First-principles data

When tetragonal SrRhIrSn2 (P4/nmm) is calculated with r²SCAN, the EFG Vzz (Sr) is 2.39 ×10²¹ V/m², the quadrupole asymmetry parameter for strontium is 0.00, the magnitude of the Sr quadrupole coupling constant is 17.6 MHz, the highest ν_NQR(Sr) is 2.94 MHz and the quadrupole asymmetry parameter for rhodium is 0.00.
When orthorhombic Mo2RhB2 (Immm) is calculated with r²SCAN, the EFG Vzz (Mo) is -2.36 ×10²¹ V/m², the quadrupole asymmetry parameter for molybdenum is 0.43, the magnitude of the Mo quadrupole coupling constant is 1.26 MHz, the highest ν_NQR(Mo) is 0.364 MHz, the EFG Vzz (Rh) is -0.54 ×10²¹ V/m² and the quadrupole asymmetry parameter for rhodium is 0.53.
We ran r2SCAN+rVV10 on orthorhombic KGdMgSe3 (Cmcm) and found that its EFG Vzz (K) is -0.117 ×10²¹ V/m², its quadrupole asymmetry parameter for potassium is 0.98, its magnitude of the K quadrupole coupling constant is 0.171 MHz, its highest ν_NQR(K) is 0.098 MHz, its EFG Vzz (Gd) is 10.1 ×10²¹ V/m² and its quadrupole asymmetry parameter for gadolinium is 0.36.
When orthorhombic NaZnSiO3(OH) (P212121) is calculated with r²SCAN, the EFG Vzz (Si) is 1.56 ×10²¹ V/m² and the quadrupole asymmetry parameter for silicon is 0.86.
When tetragonal Ba2Pd4Sn3Sb (P-4m2) is calculated with r²SCAN, the EFG Vzz (Ba) is -0.92 ×10²¹ V/m², the quadrupole asymmetry parameter for barium is 0.65, the magnitude of the Ba quadrupole coupling constant is 5.23 MHz, the highest ν_NQR(Ba) is 2.80 MHz, the EFG Vzz (Sb) is -20.1 ×10²¹ V/m² and the quadrupole asymmetry parameter for antimony is 0.00.
We ran r²SCAN on monoclinic Ti2V4Ga3C3 (C2/c) and found that its EFG Vzz (Ti) is 1.12 ×10²¹ V/m², its quadrupole asymmetry parameter for titanium is 0.58, its magnitude of the Ti quadrupole coupling constant is 6.70 MHz and its highest ν_NQR(Ti) is 1.39 MHz.
When tetragonal MnPt5Zn2 (I4/mmm) is calculated with r²SCAN, the EFG Vzz (Zn) is -1.86 ×10²¹ V/m² and the quadrupole asymmetry parameter for zinc is 0.00.
We ran r²SCAN on BaAu4Sn12 (Im-3) and found that its EFG Vzz (Ba) is 0.00 ×10²¹ V/m², its EFG Vzz (Sn) is -9.13 ×10²¹ V/m² and its quadrupole asymmetry parameter for tin is 0.63.